{"formula": "β-CuCNS", "sg": "R3m", "xc": "PBEsol", "harmonic mean of the directional hole effective masses [m0]": 0.632}
{"formula": "(10-12)-oriented Li2CeP2 surface", "sg": "P-3m1, #164", "case": "P termination above Li, from the bulk band edges", "xc": "r2SCAN", "surface electron affinity (EA) [eV]": 3.7}
{"formula": "Ta8Co3NiAl12", "sg": "R-3m, #166", "case": "at 5 GPa", "xc": "r2SCAN", "average volume per atom [Å^3/atom]": 14}
{"formula": "CaPtTeO6", "sg": "P-31c, #163", "xc": "HSE06", "calculated minimum direct energy gap [eV]": 4.24, "calculated E_gap with SO coupling [eV]": 4.11, "calculated direct band gap with SOC [eV]": 4.13}
{"formula": "BaPd2Sn5", "sg": "Immm, #71", "xc": "r2SCAN", "absorption cross section per unit volume of a small sphere in water from 400 to 700 nm [μm²/μm³]": 18, "absorption cross section per unit volume of a small sphere in water from 700 to 1350 nm [μm²/μm³]": 3.7}
{"formula": "Fm-3m NiSi2(111) on Pnma BaSi2O5(100)", "xc": "r2SCAN+rVV10", "smallest cross-interface atomic separation [Å]": 3.37, "potential step due to the interface dipole [eV]": 0.58}
{"formula": "CaSnF6", "sg": "P312, #149", "xc": "PBEsol", "average volume per atom [Å^3/atom]": 15}
{"formula": "ZnS", "sg": "P63mc", "case": "+1.5% uniaxial strain along [1-100]", "xc": "PBEsol", "calculated bandgap [eV]": 2.0, "measured": "unstrained ZnS (phase not stated): band gap 3.8 eV (direct)"}
{"formula": "CaC2O4", "sg": "Pmna, #53", "xc": "r2SCAN", "dν/dP of the highest-wavenumber mode [cm-1/GPa]": 8.7, "Grüneisen constant of the highest-frequency vibration": 0.26, "minimum mode Grüneisen parameter γ_min (ω ≥ 50 cm-1)": -8.6, "bulk modulus [GPa]": 51}
{"formula": "Gd2CoAl4Ge2", "sg": "I4/mmm, #139", "xc": "r2SCAN", "Gd 5d PDOS at EF (states/eV/Gd atom)": 0.45, "Gd 4f PDOS at EF (states/eV/Gd atom)": 0.022, "Co 3d PDOS at EF (states/eV/Co atom)": 0.29, "Al 3p PDOS at EF (states/eV/Al atom)": 0.093, "Ge 4s PDOS at EF (states/eV/Ge atom)": 0.005, "Ge 4p PDOS at EF (states/eV/Ge atom)": 0.12}
{"formula": "Sr(10-10) (P6_3/mmc)/CaMg2Bi2(0001) (P-3m1) junction, fit 2", "xc": "r2SCAN+rVV10", "remark": "this method failed a lab check: work of separation", "W_sep [J/m²]": 0.862}
{"formula": "stannite Cu2CdGeSe4", "sg": "I-42m", "case": "Sn substituting for Ge, 1 in 8", "xc": "r2SCAN+SOC", "remark": "doubtful: it includes the strain energy of another functional's geometry", "ΔE_sub [eV]": -0.2}